Computed values

With r²SCAN+rVV10, we obtain for a-(HfO2)0.864(Sc2O3)0.08(Ta2O5)0.057 (remark: a learned potential made the glass) a ρ of 8.659 g/cm³, a Young's modulus of 149.914 GPa, a mean cation coordination number of 6.313, a bond length (mean) of 2.094 angstrom and a formation energy of -3.666 eV atom⁻¹.
With r2SCAN, we obtain for tetragonal CuAuLa2 (space group No. 123) a mass density of 8.743 g/cm³, an average nearest-neighbour interatomic distance of 3.195 angstrom, a unit cell dimension a of 3.716 angstrom, a cell parameter along the c axis of 7.406 angstrom and a mean bond length between the Au site and its 14 nearest neighbours of 3.449 angstrom.